Simulation summary

Formula; Symmetry; Case; Theory; Remark; Net moment [μB/atom]
LiSi₆As₃; Cmc2₁, no. 36; -; r2SCAN; -; 0.00
LiCa₃AsO₆; R3̄c, no. 167; -; r2SCAN; -; 0.00
BaBi₂Sb; P4/mmm, no. 123; -; optB86b-vdW; -; 0.00
Sr₂Mg₂Au; Immm, no. 71; -; PBEsol; -; 0.00
ZrSiSe (zirconium silicon selenide); P4/nmm, no. 129; -; r²SCAN+rVV10; -; 0.00
La₃Ru; Pnma, no. 62; -; PBE; -; 0.00
TaVH4; R-3m; -; r2SCAN; -; 0.00
TiVBN; Cmcm, no. 63; -; r2SCAN; -; 0.00
BaRu₂Sn₂; Fddd, no. 70; -; r2SCAN; -; 0.00
Tl₂AgAuCl₄; Fmmm, no. 69; -; r2SCAN; -; 0.00
Ni₂Ga₃Bi₂; R3̄m, no. 166; -; PBE; -; 0.00
Zr₃AuN; I4/mcm, no. 140; -; r²SCAN+rVV10; -; 0.00
La(CN₂)F; Cmcm, no. 63; -; HSE06; -; 0.00
TiNb₅Ni₂Si₆; Imm2, no. 44; -; r2SCAN; -; 0.00
Tl₂Te₃Br; Cmcm, no. 63; -; r²SCAN+rVV10; -; 0.00
NiCu; P4/mmm; on the lattice of IrCu; r2SCAN; -; 0.25
TiMo₂Sn; P4₂/mmc, no. 131; -; r2SCAN; -; 0.00
PaPS; Pca2₁, no. 29; -; r2SCAN; -; 0.00
NiThN₂; Cmcm, no. 63; -; r2SCAN; the magnetic order is undecided; 0.04
BaHgTe₂; R3̄m, no. 166; -; r²SCAN+rVV10; -; 0.00
RbNb₂O₄; Pmm2, no. 25; -; r2SCAN; -; 0.00
Cs₂HgPb; I4̄2m, no. 121; -; r²SCAN+rVV10; -; 0.00
LiCu3S2; P-4m2; -; HSE06; -; 0.00
Ca₂ScSi₂; P4/mbm, no. 127; -; r2SCAN; -; 0.00